Calculated properties

rhombohedral Cs2Cu3SnF12 (No. 166) / DFT (r2SCAN) / formation energy: -2.42 eV per atom
NiPtZn2 (P4/mmm) / DFT (r2SCAN) / formation energy: -0.42 eV per atom
TlInCl2 (Pmma) / r2SCAN+rVV10 / formation energy: -1.09 eV per atom
monoclinic BaRuO4 (No. 9) / DFT (r2SCAN) / formation energy: -1.77 eV per atom